Simulation summary

| Formula | Symmetry | Case | Method | Remark | Result |
|---|---|---|---|---|---|
| Sr2FeCrAsO3 | P4/nmm | - | r²SCAN | - | electron density of states mass 2.0 m_e; effective density of conduction states at 300 K 7e+19 per cm³; distance to the next conduction band of its spin 0.07 eV; hole mass 1.1 m_e; hole density of states mass 1.4 m_e; effective density of valence states at 300 K 4.3e+19 per cm³ |
| rhombohedral In6TeO12 | No. 148 | indium antisite on the tellurium site | DD-RSH-CAM | further charges may be stable | transition level above valence band (0/-2) 1.36 eV; transition level below conduction band (0/-2) 2.58 eV; transition level above valence band (-2/-3) 2.59 eV; transition level below conduction band (-2/-3) 1.35 eV |
| tetragonal Be2GeSiP4 | No. 82 | - | r²SCAN | - | largest shear thickness coupling k2 0.3 %; largest clamped film e31f 0.16 C/m²; largest harvesting figure 0.3 GPa |
| (100)-oriented tetragonal LaPdCuSn2 surface | No. 129 | t_film = 4.5 Å | HISS | - | density of states within about 0.2 eV of the Fermi level 0.553 states/eV per atom |
| triclinic La3CuO5 | No. 2 | - | r²SCAN | - | computed least direct gap 2.55 eV |
| trigonal ordered Mg0.5Hg0.5S | No. 156 | - | r²SCAN | - | mean linear thermal expansion (100 K) -0.4 ppm/K; mean linear thermal expansion (200 K) 3.2 ppm/K; mean linear thermal expansion (300 K) 4.4 ppm/K; mean linear thermal expansion (400 K) 5.0 ppm/K; mean linear thermal expansion (500 K) 5.2 ppm/K; mean linear thermal expansion (700 K) 5.4 ppm/K |
| trigonal NbWSe3Te | No. 156 | - | BEEF-vdW | - | elastic constant C33 15.58 GPa; elastic constant C44 4.67 GPa; Poisson's ratio (Hill average) 0.233 |
| Ni4Pd2O9 | P-3c1 | - | r2SCAN+U | - | resistivity times mean free path along worst axis 71.9 ×10⁻¹⁶ Ω m²; spin polarisation of current 100 % |
| Tl2Mn3Br8 | C2/m | - | r2SCAN+U+rVV10 | - | nearest neighbours (Mn–Br) 2.65 Å; nearest neighbours (Tl–Br) 3.22 Å |
| CaYON | P4/mmm | - | r²SCAN | - | strongest infrared line 226 cm-1; strongest infrared line's intensity 2876 km/mol; total infrared intensity 5555 km/mol; highest polar longitudinal frequency 571 cm-1 |
| hexagonal HfIrGa | No. 189 | - | r²SCAN | - | formation energy -0.92 eV per atom |
| monoclinic Ba2VO(PO4)2 | No. 15 | - | r2SCAN+U shifted to the HSE06 gap | - | onset of direct absorption at 1 per μm 3.98 eV; computed onset above band gap 0.02 eV; onset of direct absorption at 10 per μm 6.42 eV; direct absorption at 589 nm 0.00 per μm; efficiency of an ideal solar cell 0.5 μm thick by direct absorption 0.0 % |